Simulation summary

formula; space group; system; functional; cutoff frequency for 50% of the phonon heat transport [cm-1]; cutoff frequency for 90% of the phonon heat transport [cm-1]
Ba₂Cu(PO₄)₂; C2/m, No. 12; temperature: 600 K; r2SCAN; 50; 286
CaAu₂O₄; I4₁/a, No. 88; temperature: 300 K; r2SCAN; 49; 126
BaCo2(PO4)2; R-3; at 600 K; r2SCAN+U; 64; 280
NiAs-type PtSn; P63/mmc; at 600 K; r2SCAN; 41; 101
MgCd₂O₃; Cc, No. 9; temperature: 300 K; r2SCAN; 44; 105
Gd₆MoO₁₂; R3̄, No. 148; temperature: 600 K; r2SCAN; 45; 163
PbMn₂SnO₈; Cmmm, No. 65; temperature: 300 K; r2SCAN+U; 88; 263
Mn(CO₃)₂; P2₁/c, No. 14; temperature: 300 K; r2SCAN+U; 81; 212